Computed values

At the r²SCAN level, V$_{As}$–O$_{As}$ in AlAs (aluminum arsenide) (remark: the host may rearrange around O_As–v_As(+2); the host may rearrange around O_As–v_As(+1); O_As–v_As can rearrange into a lower defect) shows a (2+/+) defect level above the top of the valence band of 0.47 eV.